With r²SCAN, we obtain for YPd$_{2}$Au$_{5}$ [Pbam] an energy above the ground-state hull of 15 meV per atom, a cohesive energy of 4.14 eV per atom, a DOS(E$_{F}$) of 0.26 per eV per atom, a γ$_{band}$ of 4.88 mJ/(mol K²), a density of 15 g/cm³ and a spin-orbit-corrected formation energy per atom of -0.461 eV per atom.

With r2SCAN+rVV10, we obtain for SnSbTe$_{2}$ [P4/mmm] an energy above the ground-state hull of 94 meV per atom, a cohesive energy of 2.92 eV per atom, a DOS(E$_{F}$) of 0.58 per eV per atom, a γ$_{band}$ of 5.48 mJ/(mol K²), a density of 6.60 g/cm³ and a spin-orbit-corrected formation energy per atom of -0.096 eV per atom.

With r²SCAN, we obtain for Mg2CuAg5 [Pbam] an energy above the ground-state hull of 41 meV per atom, a cohesive energy of 2.79 eV per atom, a DOS(E$_{F}$) of 0.30 per eV per atom, a γ$_{band}$ of 5.60 mJ/(mol K²) and a density of 8.09 g/cm³.

With r²SCAN, we obtain for MnCoPdGa [F$\bar{4}$3m] an energy above the ground-state hull of 16 meV per atom, a cohesive energy of 4.13 eV per atom, a DOS(E$_{F}$) of 0.26 per eV per atom, a γ$_{band}$ of 2.48 mJ/(mol K²) and a density of 9.08 g/cm³.

With r²SCAN, we obtain for Ti$_{2}$VAl [P4/mmm] an energy above the ground-state hull of 31 meV per atom, a cohesive energy of 4.67 eV per atom, a DOS(E$_{F}$) of 0.99 per eV per atom, a γ$_{band}$ of 9.32 mJ/(mol K²) and a density of 4.53 g/cm³.

Calculations on Hf$_{2}$CoPdCu$_{2}$Al$_{2}$ [P$\bar{4}$m2] with r²SCAN yield an energy above the ground-state hull of 32 meV per atom, a cohesive energy of 5.08 eV per atom, a DOS(E$_{F}$) of 0.33 per eV per atom, a γ$_{band}$ of 6.32 mJ/(mol K²), a density of 9.79 g/cm³ and a spin-orbit-corrected formation energy per atom of -0.511 eV per atom.

With r²SCAN, we obtain for LaYSc$_{4}$ [Cmcm] an energy above the ground-state hull of 100 meV per atom, a cohesive energy of 3.93 eV per atom, a DOS(E$_{F}$) of 1.26 per eV per atom, a γ$_{band}$ of 17.82 mJ/(mol K²) and a density of 4.02 g/cm³.

Calculations on Sc6BiP2S3 [C2/m] with r²SCAN yield an energy above the ground-state hull of 75 meV per atom, a cohesive energy of 5.24 eV per atom, a DOS(E$_{F}$) of 0.38 per eV per atom, a γ$_{band}$ of 10.8 mJ/(mol K²), a density of 4.49 g/cm³ and a spin-orbit-corrected formation energy per atom of -1.733 eV per atom.